Calculated properties

Pt3Cu4 (R-3m)
functional: r2SCAN
unit cell volume (hexagonal axes, 21 atoms): 280.8 Å³

NbMoCN (Pmm2)
functional: PET-MAD-S 1.6 (machine-learned potential)
unit cell volume (Z = 2): 86.13 Å³

InCuAg2 (P3m1)
functional: r2SCAN
unit cell volume: 69.85 Å³
number of formula units Z: 1

Ru7Sc4Ge6 (Im-3m)
functional: r2SCAN
unit cell volume: 533.5 Å³
number of atoms in the cell: 34

Ge2SnTiO6 (P4/mmm)
functional: AM05
unit cell volume: 121.9 Å³
number of formula units Z: 1

Sr3Ca3B4O12 (R32)
functional: r2SCAN
unit cell volume (hexagonal axes): 833.6 Å³
number of formula units Z: 3

Ga3CdCa (F222)
functional: HSE06
unit cell volume (20 atoms): 425.9 Å³

Sn3InAg (C2/m)
functional: PBEsol
unit cell volume (20 atoms): 509.1 Å³
volume per atom: 25.46 Å³